We ran LDA on PtPdS4 (C2/m) (remark: doubtful: it relaxed to a cell whose proportions differ from the given one's by over 8%) and found that its unit cell volume (Z = 2) is 193.4 Å³.
When TiSnO4 (I41/amd) is calculated with PBEsol, the volume of the unit cell is 290.0 Å³ and the number of formula units Z is 4.
We ran optB88-vdW on gamma-indium monoselenide (R3m) and found that its volume of the conventional unit cell (hexagonal axes, Z = 6) is 370.2 Å³.
We ran rev-vdW-DF2 on Hf₄TeS₃H₄Br₄ (R3m) and found that its volume of the conventional unit cell (hexagonal axes, 48 atoms) is 894.9 Å³ and its volume per atom is 18.64 Å³.
When TlAl(SO₄)₂ (thallium aluminum sulfate) (P3̄m1) is calculated with HSE06, the volume of the conventional unit cell is 179.4 Å³ and the number of formula units Z is 1.
We ran r2SCAN on Ba2CdH6 (Fm-3m) and found that its conventional cell volume (36 atoms) is 546.1 Å³.
When PbHfNAs (P3m1) is calculated with rev-vdW-DF2, the volume of the conventional unit cell is 87.55 Å³, the number of atoms in the cell is 4 and the volume per atom is 21.89 Å³.
We ran r²SCANh on MgBeSn2P4 (I-4) and found that its unit cell volume is 354.9 Å³ and its number of formula units Z is 2.
We ran BEEF-vdW on RhCu₄ (I4/m) and found that its unit cell volume is 128.0 Å³, its number of formula units Z is 2 and its volume per atom is 12.80 Å³.
We ran r²SCAN+rVV10 on Tl₃ScIn₂Se₆ (P3̄m1) and found that its conventional cell volume is 316.1 Å³ and its number of atoms in the cell is 12.
When PtTa₂O₇ (C2/c) is calculated with r2SCAN, the conventional cell volume is 462.4 Å³ and the number of atoms in the cell is 40.
When Ni₇RhO₁₆ (P3̄m1) is calculated with r²SCAN+U+rVV10, the unit cell volume is 235.4 Å³ and the number of atoms in the cell is 24.